Computed values

Calculations on YGa(BO3)2 (R-3) with r2SCAN meta-GGA yield a mass density of 4.53 g/cm3, a decomposition energy ΔE_d (compound minus competing phases) of 11 meV per atom and a cohesive energy of 6.49 eV/atom.

Calculations on TiN2 (I4/mcm) with DFT (PBE) yield a mass density of 5.02 g/cm3, a decomposition energy ΔE_d (compound minus competing phases) of 414 meV per atom, a cohesive energy of 6.01 eV/atom and a D(E_F) of 0.15 per eV per atom.